r2SCAN with HSE06 band edges run on BaTa2O6 in P-31m, Ta_i finished: (5+/4+) defect level above the top of the valence band = 3.29 eV, (5+/4+) defect level below the bottom of the conduction band = 2.65 eV, (4+/3+) defect level above the top of the valence band = 3.45 eV, (4+/3+) defect level below the bottom of the conduction band = 2.48 eV, (3+/2+) defect level above the top of the valence band = 3.90 eV, (3+/2+) defect level below the bottom of the conduction band = 2.03 eV
r2SCAN meta-GGA run on BaPdGa2Ge in I4mm finished: Ga 4p orbital occupancy per atom = 2.1, gallium 4p band centre (filled states only, Fermi level at zero) = -3.24 eV, Ge 4s orbital occupancy per atom = 1.5, germanium 4s band centre (filled states only, Fermi level at zero) = -8.16 eV, Ge 4p orbital occupancy per atom = 3.1, germanium 4p band centre (filled states only, Fermi level at zero) = -2.64 eV
r2SCAN+rVV10 run on Cs2Ag2USe4 in C2/m finished: E_above_hull = 0.0 meV per atom, cohesive energy (E_coh) = 3.93 eV atom⁻¹, mass density = 6.46 g/cm³
r2SCAN+rVV10 run on Hg3Te2Se in Cc finished: net magnetization = 0.00 μB/atom
optB88-vdW run on Yb2ScInO in P4/mmm finished: volume per atom = 19.9 Å³/atom
r2SCAN + SOC run on ZnBeS2 in Pmn21, holes finished: peak τ-scaled power factor σS²/τ at 300 K = 9.3 ×10¹⁰ W/(m K² s), peak τ-scaled power factor σS²/τ at 600 K = 19 ×10¹⁰ W/(m K² s), peak τ-scaled power factor σS²/τ at 900 K = 39 ×10¹⁰ W/(m K² s)
r2SCAN meta-GGA run on Sc3AgGa3 in C2/m finished: volume per atom = 19.4 Å³/atom
r2SCAN+U shifted to the HSE06 gap run on Ni3OF5 in P1 finished: refractive index n at 35° from [100] (λ = 589 nm) = 1.72, refractive index at 34° from [001] at a wavelength of 589 nm = 1.72, principal refractive index at 589 nm (55° from b) = 1.77
r2SCAN+rVV10 run on Ba4CaS5 in R-3m finished: shear modulus G = 27.9 GPa, Young modulus = 70.3 GPa, Poisson coefficient = 0.26, mass density = 4.08 g/cm³, modulus of hydrostatic compression = 48.9 GPa, A^U = 0.81
rVV10 run on P2SSe2 in C2/m (remark: doubtful: the gap is so narrow that the bands may be inverted) finished: hole conductivity effective mass (directional harmonic mean) = 0.336 m0
r2SCAN+U run on FeV2O4 in I4_1/a finished: vibrational free energy F_vib at T = 50 K = 68 meV per atom, vibrational free energy F_vib at T = 100 K = 67 meV per atom, vibrational free energy F_vib at T = 200 K = 59 meV per atom, vibrational free energy F_vib at T = 298 K = 45 meV per atom, vibrational free energy F_vib at T = 600 K = -35 meV per atom, vibrational free energy F_vib at T = 1000 K = -197 meV per atom
r2SCAN+rVV10 with HSE06 band edges run on Sr2Ge2Se5 in P2_1/c, Br_Se, at (0.32, 0.51, 0.29), Wyckoff 4e, for the growth condition that minimizes the defect's E_f (remark: further charges may be stable) finished: defect formation energy E^f for a mid-gap Fermi level = 0.17 eV